Task: estimate the HISS result for TiSe [#194].
Answer: cell volume (4 atoms) 65.94 Å³